{"compound": "B20 osmium monosilicide", "method": "PBE", "conventional cell volume [Å³]": 109.8, "number of atoms in the cell": 8}
{"compound": "tetragonal Hf2Ni2AlSb", "space_group": "I-42d, No. 122", "method": "HSE06", "conventional cell volume (24 atoms) [Å³]": 427.9}
{"compound": "tetragonal TiAl2Ru3", "space_group": "P4/mmm, No. 123", "method": "PBEsol", "conventional cell volume (6 atoms) [Å³]": 81.09}
{"compound": "monoclinic Cu2Ga2SeS3", "space_group": "C2, No. 5", "method": "r2SCAN", "conventional cell volume [Å³]": 309.7, "number of formula units Z": 2, "volume per atom [Å³]": 19.35}
{"compound": "cubic Sc3AlSi", "space_group": "Pm-3m, No. 221", "method": "PET-OMat-S (machine-learned potential)", "conventional cell volume (Z = 1) [Å³]": 123.3}
{"compound": "SiGeC2", "space_group": "Ama2", "method": "HSE06", "conventional cell volume [Å³]": 225.5, "number of atoms in the cell": 16}
{"compound": "trigonal Sn3Ge2C7", "space_group": "P3m1, No. 156", "method": "r2SCAN", "conventional cell volume [Å³]": 159.7, "number of atoms in the cell": 12, "volume per atom [Å³]": 13.31}
{"compound": "triclinic Mn13Ge2I24", "space_group": "P1, No. 1", "method": "r2SCAN+U+rVV10", "conventional cell volume (78 atoms) [Å³]": 2620}